Crystal & Symmetry & Functional & Result \\
\hline
orthorhombic BAlN2 & Pmn21, No. 31 & PET-OMat-S (machine-learned potential) & volume of the unit cell 65.13 Å³; number of atoms in the cell 8; volume per atom 8.141 Å³ \\
monoclinic Mg8RhBi2 & C2/m, No. 12 & r2SCAN & volume of the unit cell (Z = 2) 502.0 Å³ \\
trigonal Mg2Cd4Se5Te & P3m1, No. 156 & PBEsol & volume of the unit cell 341.8 Å³; number of atoms in the cell 12 \\
hexagonal NaLiB2C2 & P-6m2, No. 187 & CHGNet 0.3.0 (machine-learned potential) & volume of the unit cell 208.9 Å³; number of atoms in the cell 24 \\